Calculated properties

Calculations on triclinic TaMo$_5$ [P$\bar{1}$, #2] with r2SCAN+SOC yield a calculated energy gap of 0.00 eV. Calculations on triclinic Se$_2$S [P1, #1] with r2SCAN+rVV10 yield a B/G of 1.86, a longitudinal elastic wave velocity (v$_l$) of 2.63 km s⁻¹, a transverse wave speed c$_T$ of 1.47 km s⁻¹, a mean sound velocity v$_m$ of 1.64 km s⁻¹, a Debye temperature T$_D$ of 160 K and a minimal lattice thermal conductivity (k$_{min}$) of 0.33 W m-1 K-1. Calculations on monoclinic Y$_5$BiS$_4$ [C2/m, #12] with r²SCAN yield a real dielectric function ε$_1$(633 nm) of -2.1 and an imaginary part of the dielectric function at 633 nm of 4.2. With r²SCAN, we obtain for tetragonal SrCaGa$_2$N$_2$ [P4mm, #99] a phonon free energy at 50 K of 44 meV per atom, a phonon free energy at 100 K of 41 meV per atom, a phonon free energy at 200 K of 26 meV per atom, a phonon free energy at 298 K of 1 meV per atom, a phonon free energy at 600 K of -116 meV per atom and a phonon free energy at 1000 K of -329 meV per atom. Calculations on orthorhombic Ti$_2$Zn$_3$In$_3$ [Pmmm, #47] with r²SCAN yield an interband ε$_2$ at 3 eV of 15 and an interband ε$_2$ at 5 eV of 14. Calculations on tetragonal CoNi$_2$Rh [I4/mmm, #139] with r²SCAN yield a volume per atom of 11.6 Å³/atom. Calculations on tetragonal ScCo$_2$NiB [P4/mmm, #123] with r²SCAN yield a modulus of rigidity (G) of 87.7 GPa, a Young modulus of 220 GPa, a Poisson's coefficient ν of 0.26, a ρ$_{calc}$ of 6.65 g/cm³, a B of 151 GPa and an A$_U$ of 0.96. With r²SCAN, we obtain for SmAu2Si2 [I4/mmm, #139] a stiffness matrix element C$_{11}$ of 196 GPa, a stiffness matrix element C$_{12}$ of 62.6 GPa, a stiffness matrix element C$_{13}$ of 105 GPa, a stiffness matrix element C$_{33}$ of 203 GPa, a stiffness matrix element C$_{44}$ of 70.9 GPa and a stiffness matrix element C$_{66}$ of 34.6 GPa. Calculations on LaNiAs [P63/mmc] (on the lattice of LaNiSb) with HSE06 yield a calculated energy gap of 0.00 eV. With PET-OMat-S (machine-learned potential), we obtain for tetragonal BaAuCdGe$_2$ [I$\bar{4}$m2, #119] a minimum optical phonon frequency ω$_{min}$ at the Γ point (imaginary modes negative) of 29.24 cm^-1. With r2SCAN+rVV10, we obtain for Ge$_{17}$Se$_{50}$Te$_{33}$ glass (remark: a learned potential made the glass) a specific heat capacity in the harmonic approximation at 100 K of 0.196 J/g·K, a specific heat capacity in the harmonic approximation at 150 K of 0.227 J/g·K, a specific heat capacity in the harmonic approximation at 200 K of 0.242 J/g·K, a specific heat capacity in the harmonic approximation at 250 K of 0.249 J/g·K, a specific heat capacity in the harmonic approximation at 300 K of 0.254 J/g·K and a specific heat capacity in the harmonic approximation at 400 K of 0.259 J/g·K. Calculations on P42/mnm Bi2MgO6(100) on R-3c Ga2O3(10-11) with r2SCAN+rVV10 with HSE06 band edges yield a valence-band offset (Bi$_2$MgO$_6$ minus Ga$_2$O$_3$) of -0.684 eV and a conduction-band offset (Bi$_2$MgO$_6$ minus Ga$_2$O$_3$) of -4.25 eV. With r²SCAN, we obtain for tetragonal Pd$_{12}$In$_3$Ga [P4/mmm, #123] a shortest Pd–Ga bond length of 2.71 Å, a shortest Pd–Pd bond length of 2.71 Å and a shortest Pd–In bond length of 2.82 Å. With r2SCAN+U, we obtain for triclinic MgV$_2$O$_4$ [P1, #1] a stiffness matrix element C$_{44}$ of 66.0 GPa, a stiffness matrix element C$_{55}$ of 64.5 GPa, a stiffness matrix element C$_{66}$ of 73.7 GPa, a stiffness matrix element C$_{14}$ of 19.5 GPa, a stiffness matrix element C$_{15}$ of 0.0 GPa and a stiffness matrix element C$_{16}$ of -0.1 GPa. With r²SCAN, we obtain for cubic lead(II) metasilicate [Pm$\bar{3}$m, #221] (-4.5% isotropic strain within the (001) plane) a minimum optical phonon frequency ω$_{min}$ at the Γ point (imaginary modes negative) of -349.5 cm^-1, an orientationally averaged electronic relative permittivity ε$_r$,∞ of 5.516 and a long-wavelength index of refraction (isotropic average) of 2.349. Experimentally, unstrained PbSiO3 (monoclinic) has a refractive index of 1.961 (at 589 nm, single value). With HSEsol, we obtain for the rhombohedral YPt$_2$Al (11$\bar{2}$0) surface [R$\bar{3}$m, #166] (6.5 Å thick film) a calculated energy gap of 0.00 eV.